compound & symmetry & experiment & theory & remark & result \\
\hline
Mg3Ag4Ga & R-3m & - & r2SCAN & - & energy above the hull (EAH) 8 meV per atom; cohesive energy (E$_{coh}$) 2.59 eV per atom; D(E$_{F}$) 0.24 per eV per atom; unrenormalized Sommerfeld coefficient γ$_{0}$ 4.48 mJ/(mol K²); mass density 6.82 g/cm³ \\
Mo5Ge3C & P63/mcm & - & r2SCAN & - & energy above the hull (EAH) 78 meV per atom; cohesive energy (E$_{coh}$) 5.34 eV per atom; D(E$_{F}$) 0.65 per eV per atom; unrenormalized Sommerfeld coefficient γ$_{0}$ 13.68 mJ/(mol K²); mass density 9.34 g/cm³ \\
ZrTiN$_{2}$ & R$\bar{3}$m, #166 & - & r2SCAN & - & energy above the hull (EAH) 60 meV per atom; cohesive energy (E$_{coh}$) 6.88 eV per atom; D(E$_{F}$) 0.39 per eV per atom; unrenormalized Sommerfeld coefficient γ$_{0}$ 3.68 mJ/(mol K²); mass density 6.43 g/cm³ \\
Ni$_{3}$CoSe$_{6}$ & R3, #146 & - & r2SCAN & - & energy above the hull (EAH) 64 meV per atom; cohesive energy (E$_{coh}$) 3.68 eV per atom; D(E$_{F}$) 0.50 per eV per atom; unrenormalized Sommerfeld coefficient γ$_{0}$ 11.9 mJ/(mol K²); mass density 6.83 g/cm³ \\
WRuP & Pnma, #62 & - & r2SCAN & - & energy above the hull (EAH) 58 meV per atom; cohesive energy (E$_{coh}$) 6.25 eV per atom; D(E$_{F}$) 0.71 per eV per atom; unrenormalized Sommerfeld coefficient γ$_{0}$ 4.98 mJ/(mol K²); mass density 13.02 g/cm³; formation energy with SOC -0.345 eV per atom \\
Sc$_{2}$Mg$_{2}$Ag$_{3}$Zn & P$\bar{4}$m2, #115 & - & r2SCAN & - & energy above the hull (EAH) 9 meV per atom; cohesive energy (E$_{coh}$) 2.97 eV per atom; D(E$_{F}$) 0.60 per eV per atom; unrenormalized Sommerfeld coefficient γ$_{0}$ 11.36 mJ/(mol K²); mass density 5.90 g/cm³ \\
ZrTiSe & P4/nmm, #129 & - & r2SCAN & - & energy above the hull (EAH) 67 meV per atom; cohesive energy (E$_{coh}$) 5.27 eV per atom; D(E$_{F}$) 0.47 per eV per atom; unrenormalized Sommerfeld coefficient γ$_{0}$ 3.30 mJ/(mol K²); mass density 6.06 g/cm³ \\
Co3Pt12Zn & P4/mmm & - & r2SCAN & - & energy above the hull (EAH) 0.0 meV per atom; cohesive energy (E$_{coh}$) 5.43 eV per atom; D(E$_{F}$) 0.81 per eV per atom; unrenormalized Sommerfeld coefficient γ$_{0}$ 30.6 mJ/(mol K²); mass density 18.42 g/cm³; formation energy with SOC -0.177 eV per atom \\
Sr$_{3}$Y$_{3}$ScSe$_{8}$ & R$\bar{3}$m, #166 & - & r2SCAN+rVV10 & - & energy above the hull (EAH) 37 meV per atom; cohesive energy (E$_{coh}$) 5.17 eV per atom; D(E$_{F}$) 0.29 per eV per atom; unrenormalized Sommerfeld coefficient γ$_{0}$ 10.2 mJ/(mol K²); mass density 4.86 g/cm³ \\
Al$_{3}$B$_{28}$ & P1, #1 & - & r2SCAN & - & energy above the hull (EAH) 0.0 meV per atom; cohesive energy (E$_{coh}$) 5.98 eV per atom; D(E$_{F}$) 0.04 per eV per atom; unrenormalized Sommerfeld coefficient γ$_{0}$ 2.5 mJ/(mol K²); mass density 2.62 g/cm³ \\
ScIrSi & Pnma, #62 & - & r2SCAN & - & energy above the hull (EAH) 0.0 meV per atom; cohesive energy (E$_{coh}$) 6.51 eV per atom; D(E$_{F}$) 0.26 per eV per atom; unrenormalized Sommerfeld coefficient γ$_{0}$ 1.83 mJ/(mol K²); mass density 9.23 g/cm³; formation energy with SOC -1.227 eV per atom \\
Sc$_{8}$Ag & I4/mmm, #139 & - & r2SCAN & - & energy above the hull (EAH) 95 meV per atom; cohesive energy (E$_{coh}$) 3.87 eV per atom; D(E$_{F}$) 1.03 per eV per atom; unrenormalized Sommerfeld coefficient γ$_{0}$ 21.96 mJ/(mol K²); mass density 3.63 g/cm³ \\
SrZn2GaGe & Imm2 & - & r2SCAN & - & energy above the hull (EAH) 29 meV per atom; cohesive energy (E$_{coh}$) 2.71 eV per atom; D(E$_{F}$) 0.20 per eV per atom; unrenormalized Sommerfeld coefficient γ$_{0}$ 2.30 mJ/(mol K²); mass density 5.96 g/cm³ \\
Nb$_{3}$CP & Cmcm, #63 & - & r2SCAN & - & energy above the hull (EAH) 13 meV per atom; cohesive energy (E$_{coh}$) 6.89 eV per atom; D(E$_{F}$) 0.54 per eV per atom; unrenormalized Sommerfeld coefficient γ$_{0}$ 6.35 mJ/(mol K²); mass density 7.58 g/cm³ \\
Ba$_{5}$Sb$_{9}$ & Fdd2, #43 & - & r2SCAN+rVV10 & - & energy above the hull (EAH) 76 meV per atom; cohesive energy (E$_{coh}$) 3.47 eV per atom; D(E$_{F}$) 0.30 per eV per atom; unrenormalized Sommerfeld coefficient γ$_{0}$ 9.9 mJ/(mol K²); mass density 5.62 g/cm³; formation energy with SOC -0.886 eV per atom \\
La$_{2}$Rh$_{2}$PtSi$_{3}$ & Amm2, #38 & - & r2SCAN & - & energy above the hull (EAH) 0.0 meV per atom; cohesive energy (E$_{coh}$) 5.99 eV per atom; D(E$_{F}$) 0.42 per eV per atom; unrenormalized Sommerfeld coefficient γ$_{0}$ 8.00 mJ/(mol K²); mass density 8.30 g/cm³; formation energy with SOC -1.183 eV per atom \\
perovskite-type DyRh3B & - & - & r2SCAN & - & energy above the hull (EAH) 0.0 meV per atom; D(E$_{F}$) 0.61 per eV per atom; unrenormalized Sommerfeld coefficient γ$_{0}$ 7.25 mJ/(mol K²); mass density 11.06 g/cm³; total magnetic moment μ$_{tot}$ excluding 4f electrons 0.51 μB per formula unit \\
Fe$_{3}$RuPt$_{12}$ & P4/mmm, #123 & - & r2SCAN & - & energy above the hull (EAH) 22 meV per atom; cohesive energy (E$_{coh}$) 5.75 eV per atom; D(E$_{F}$) 0.77 per eV per atom; unrenormalized Sommerfeld coefficient γ$_{0}$ 29.0 mJ/(mol K²); mass density 18.37 g/cm³; formation energy with SOC -0.201 eV per atom \\
CaF (calcium monofluoride) & P4/nmm, #129 & - & r2SCAN+rVV10 & - & energy above the hull (EAH) 45 meV per atom; cohesive energy (E$_{coh}$) 4.72 eV per atom; D(E$_{F}$) 0.27 per eV per atom; unrenormalized Sommerfeld coefficient γ$_{0}$ 1.26 mJ/(mol K²); mass density 2.30 g/cm³ \\
Cu$_{2}$MnGe & P4/mmm, #123 & - & r2SCAN & - & energy above the hull (EAH) 14 meV per atom; cohesive energy (E$_{coh}$) 3.80 eV per atom; D(E$_{F}$) 0.28 per eV per atom; unrenormalized Sommerfeld coefficient γ$_{0}$ 2.64 mJ/(mol K²); mass density 8.15 g/cm³ \\
PaSc$_{3}$Tc$_{3}$ & R3m, #160 & - & r2SCAN & - & energy above the hull (EAH) 0.0 meV per atom; cohesive energy (E$_{coh}$) 5.67 eV per atom; D(E$_{F}$) 0.87 per eV per atom; unrenormalized Sommerfeld coefficient γ$_{0}$ 14.28 mJ/(mol K²); mass density 8.15 g/cm³; formation energy with SOC -0.343 eV per atom \\
LaSc$_{3}$Zn$_{4}$ & P4/mmm, #123 & - & r2SCAN & - & energy above the hull (EAH) 64 meV per atom; cohesive energy (E$_{coh}$) 3.06 eV per atom; D(E$_{F}$) 0.88 per eV per atom; unrenormalized Sommerfeld coefficient γ$_{0}$ 16.56 mJ/(mol K²); mass density 5.41 g/cm³ \\
Mo$_{2}$Rh$_{5}$Ir & Amm2, #38 & - & r2SCAN & - & energy above the hull (EAH) 0.0 meV per atom; cohesive energy (E$_{coh}$) 5.98 eV per atom; D(E$_{F}$) 0.78 per eV per atom; unrenormalized Sommerfeld coefficient γ$_{0}$ 14.72 mJ/(mol K²); mass density 13.26 g/cm³; formation energy with SOC -0.283 eV per atom \\
TiMnFeGe & F$\bar{4}$3m, #216 & - & r2SCAN & - & energy above the hull (EAH) 184 meV per atom; cohesive energy (E$_{coh}$) 4.37 eV per atom; D(E$_{F}$) 0.47 per eV per atom; unrenormalized Sommerfeld coefficient γ$_{0}$ 4.44 mJ/(mol K²); mass density 7.03 g/cm³ \\
Ti$_{2}$RuPd & P4/mmm, #123 & - & r2SCAN & - & energy above the hull (EAH) 92 meV per atom; cohesive energy (E$_{coh}$) 5.55 eV per atom; D(E$_{F}$) 0.94 per eV per atom; unrenormalized Sommerfeld coefficient γ$_{0}$ 8.84 mJ/(mol K²); mass density 8.40 g/cm³ \\
NbPt$_{12}$Zn$_{3}$ & P4/mmm, #123 & - & r2SCAN & - & energy above the hull (EAH) 2 meV per atom; cohesive energy (E$_{coh}$) 5.42 eV per atom; D(E$_{F}$) 0.70 per eV per atom; unrenormalized Sommerfeld coefficient γ$_{0}$ 26.4 mJ/(mol K²); mass density 18.21 g/cm³; formation energy with SOC -0.460 eV per atom \\
Zn$_{4}$Ga$_{2}$Al$_{3}$ & P3m1, #156 & - & r2SCAN & - & energy above the hull (EAH) 102 meV per atom; cohesive energy (E$_{coh}$) 2.38 eV per atom; D(E$_{F}$) 0.36 per eV per atom; unrenormalized Sommerfeld coefficient γ$_{0}$ 7.56 mJ/(mol K²); mass density 5.59 g/cm³ \\
YCo$_{4}$In$_{6}$ & C2, #5 & - & r2SCAN & - & energy above the hull (EAH) 86 meV per atom; cohesive energy (E$_{coh}$) 3.51 eV per atom; D(E$_{F}$) 0.35 per eV per atom; unrenormalized Sommerfeld coefficient γ$_{0}$ 9.0 mJ/(mol K²); mass density 7.80 g/cm³ \\
SrRuCuGe2 & I-4m2 & - & r2SCAN & - & energy above the hull (EAH) 81 meV per atom; cohesive energy (E$_{coh}$) 4.34 eV per atom; D(E$_{F}$) 0.63 per eV per atom; unrenormalized Sommerfeld coefficient γ$_{0}$ 7.45 mJ/(mol K²); mass density 6.94 g/cm³ \\
Ni$_{14}$ZnAl & Amm2, #38 & - & r2SCAN & - & energy above the hull (EAH) 54 meV per atom; cohesive energy (E$_{coh}$) 4.47 eV per atom; D(E$_{F}$) 1.01 per eV per atom; unrenormalized Sommerfeld coefficient γ$_{0}$ 38.2 mJ/(mol K²); mass density 8.80 g/cm³ \\
Pr$_{2}$RuOsP$_{2}$O$_{2}$ & P$\bar{4}$m2, #115 & - & r2SCAN & 4f levels left out & energy above the hull (EAH) 0.0 meV per atom; D(E$_{F}$) 0.23 per eV per atom; unrenormalized Sommerfeld coefficient γ$_{0}$ 4.40 mJ/(mol K²); mass density 8.09 g/cm³; formation energy with SOC -2.070 eV per atom \\
Ni$_{5}$Al$_{3}$ & Cmmm, #65 & density = 6.7 g/cm³ & r2SCAN & - & energy above the hull (EAH) 0.0 meV per atom; cohesive energy (E$_{coh}$) 4.81 eV per atom; D(E$_{F}$) 0.47 per eV per atom; unrenormalized Sommerfeld coefficient γ$_{0}$ 8.88 mJ/(mol K²); mass density 6.85 g/cm³ \\